Computed values

CoBaF4 (Cc, #9), (010) facet, top layer F, then F and Ba / r2SCAN+U / surface energy averaged over both terminations: 0.35 J/m² / offset of the empty surface band minimum below the bulk CBM: 0.13 eV / average isotropic surface stress (positive = tensile): 0.4 N/m
Pt3TiSb5 (P1, #1) / r2SCAN+rVV10 (remark: the magnetic order is undecided) / maximum local moment m_max: 0.55 μB / volume magnetization μ0M: 0.00 T / magnitude of the spin polarization at the Fermi level: 42 % / lowest energy among non-FM spin configurations, referenced to FM: 0.0 meV per magnetic atom
Zr8Si (I4/mmm, #139) / DFT (r2SCAN) / bandwidth of hyperbolic dispersion: 0.00 eV / mean imaginary part of the interband dielectric function from 800 to 2500 nm: 59
Gd3Ni6Ga2 (Im-3m) / DFT (r2SCAN) / partial DOS of Gd 5d states at EF per eV and Gd atom: 0.39 / partial DOS of Gd 4f states at EF per eV and Gd atom: 0.016 / partial DOS of Ni 3d states at EF per eV and Ni atom: 0.26 / partial DOS of Ga 4s states at EF per eV and Ga atom: 0.018 / partial DOS of Ga 4p states at EF per eV and Ga atom: 0.41
Co3Ga (P63/mmc) / DFT (r2SCAN) / site-projected magnetic moment of Co: 1.77 μB / site-projected magnetic moment of Ga: -0.08 μB
Mn2C (Pnnm, #58) / DFT (r2SCAN) / shear modulus: 81 GPa
Al2CuRu (Cmme, #67) / PET-OMat-S (machine-learned potential) / VRH shear modulus G: 57.05 GPa / E_Hill: 152.8 GPa / Poisson's ratio (Voigt–Reuss–Hill average): 0.340 / aggregate compressional wave velocity VP: 5.911 km/s / speed of sound (shear waves, polycrystal): 2.913 km/s / θD^el: 408.9 K
Y2CoPt4Ge3 (P-4m2) / DFT (r2SCAN) / calculated bandgap: 0.0 eV
Cs2Ge2S5 (C2/c) / r2SCAN+rVV10 / elastic constant C44: 5.8 GPa / elastic constant C55: 7.0 GPa / elastic constant C66: 8.0 GPa / elastic constant C15: -4.0 GPa / elastic constant C25: -0.4 GPa / elastic constant C35: -4.9 GPa
Al4CdAs4Se (R3m, #160), at 600 K / DFT (r2SCAN) / κL: 7.0 W/(m·K) / isotopically pure lattice thermal conductivity: 7.0 W/(m·K) / phonon thermal conductivity for a grain size of 100 nm: 4.8 W/(m·K) / lattice heat diffusivity: 4.2 mm²/s / heat capacity at constant volume (Cv): 1.69 MJ/(m³ K) / heat-capacity-weighted relative anharmonic linewidth (% of phonon frequency): 1.5
Ga2Te5 (I4/m, #87), (100) facet, top layer Te, then Te and Ga2Te / r2SCAN+rVV10 / displacement of surface tellurium atoms away from the middle of the slab: -0.09 Å
SnPdZr (P6_3mc, #186) / DFT (r2SCAN) / density of electronic states g(E) within roughly 0.2 eV on either side of the Fermi level: 0.246 states/eV per atom / basal-plane Drude plasma energy ħω_p: 1.895 eV / product of resistivity and electron mean free path, averaged over directions: 65.81 10⁻¹⁶ Ω m² / basal-plane resistivity scaling figure of merit (ρ0λ): 63.08 10⁻¹⁶ Ω m²
SrSc2O4 (Cmcm) / DFT (r2SCAN) / E_hull: 32 meV per atom / atomisation energy per atom: 6.65 eV per atom / mass density: 4.56 g/cm^3 [lab value: SrSc2O4 (Pnma): density = 4.59 g/cm³]
Pa3ScNa4Te8 (R-3m, #166) / r2SCAN+rVV10 / Sc-projected spin moment magnitude from a calculation with spin-orbit coupling: 0.19 μB / Pa-projected spin moment magnitude from a calculation with spin-orbit coupling: 1.32 μB
SnAu6Mn (P4/mmm, #123) / DFT (r2SCAN) / magnetic moment per atom: 0.0 μB/atom
Sc11Zn4Al9 (Cmmm) / DFT (r2SCAN) / volume magnetization μ0M: 0.007 T / degree of spin polarisation at the Fermi energy: 4 %
MgBeTe2 (I-42d), (101) surface, ending in half a plane of Te over Be, from the bulk band edges / r2SCAN+rVV10 / surface electron affinity: 3.9 eV
Rb2Cd(SeO3)2 (R-3m), Li on Cd's site / r2SCAN with HSE06 band edges (remark: further charges may be stable) / ZPL energy for electron capture by the 0 charge state: 4.28 eV / lattice relaxation energy for electron capture by the 0 charge state: 1.26 eV / average phonon energy for electron capture in charge state 0: 52 meV / Huang–Rhys factor (lower bound) for electron capture in the 0 charge state: 24.3 / classical energy barrier to non-radiative electron capture by the defect in charge state 0: 1.81 eV / luminescence band maximum for radiative capture of an electron by the defect with charge 0: 3.02 eV
Al4ZnCu3Ca2 (P-4m2, #115) / DFT (r2SCAN) / electric field gradient Vzz at Ca: 1.06 ×10²¹ V/m² / EFG asymmetry (Ca): 0.21 / Ca quadrupolar coupling constant CQ (absolute value): 1.05 MHz / maximum calcium nuclear quadrupole resonance (NQR) frequency: 0.224 MHz / electric field gradient Vzz at Zn: -1.26 ×10²¹ V/m² / EFG asymmetry (Zn): 0.00
Ag2OF (Imma) / DFT (r2SCAN) / shortest Ag–O distance: 2.14 Å / shortest Ag–F distance: 2.16 Å
PtNiLa2C (P4/mmm, #123) / DFT (r2SCAN) / density of states at the Fermi level: 0.47 per eV per atom
Sc3PtAu2 (P4/mmm), on the lattice of Sc3PtNi2 / hybrid DFT (HSE06) (remark: doubtful) / density of electronic states g(E) within roughly 0.2 eV on either side of the Fermi level: 0.411 states/eV per atom
Hf2NiO6 (P4_2/mnm, #136) / r2SCAN+U / volume: 11 Å³/atom
CsCaCuF6 (Imma) / DFT (r2SCAN) / volume: 16 Å³/atom
Nb2Se9 (P-1, #2) / hybrid DFT (HSE06) / calculated direct band gap: 1.52 eV / calculated fundamental gap including spin–orbit effects: 1.47 eV
ZrO glass (atomic ratio Zr:O = 33.3:66.7), V_Zr center, mean over sites / hybrid DFT (HSE06) (remark: this method failed its lab check; a learned potential made the glass) / (3-/2-) level relative to the valence band maximum: 2.42 eV / (3-/2-) level's depth below the conduction band minimum: 2.78 eV / (4-/3-) level relative to the valence band maximum: 1.83 eV / (4-/3-) level's depth below the conduction band minimum: 3.38 eV / (4-/2-) level relative to the valence band maximum: 2.13 eV / (4-/2-) level's depth below the conduction band minimum: 3.08 eV
GaV (Cmcm, #63), +1.5% biaxial strain in the (001) plane / CHGNet 0.3.0 (machine-learned potential) / softest optical mode frequency at q = 0 (negative if unstable): 38.86 cm^-1
BaCsP (P4/nmm, #129) / DFT (PBEsol) / softest optical mode frequency at q = 0 (negative if unstable): 22.56 cm^-1
Ga2Zn2O5 (R3m, #160), on the lattice of Cd2Ga2O5 / MACE-MPA-0+D3(BJ) (machine-learned potential) / softest optical mode frequency at q = 0 (negative if unstable): 47.92 cm^-1
D03-ordered Fe3Cr / DFT (r2SCAN) / small-sphere absorption in water over the 400–700 nm range: 9.7 μm²/μm³ / small-sphere absorption in water over the 700–1350 nm range: 4.2 μm²/μm³
Mg2CdBr6·12H2O (R-3) / r2SCAN+rVV10 / Pugh ratio (K/G): 3.18 / compressional wave velocity: 2.74 km/s / transverse speed of sound: 1.29 km/s / average sound velocity: 1.45 km/s / Debye characteristic temperature: 189 K / κ_min: 0.57 W/(m·K)
C2H4ONF (P-1) / r2SCAN+rVV10 / effective mass of holes at an angle of 17° to [011]: 1.8 m0 / effective mass of holes at an angle of 5° to [11−1]: 6.9 m0 / effective mass of holes at an angle of 28° to [1−10]: 26 m0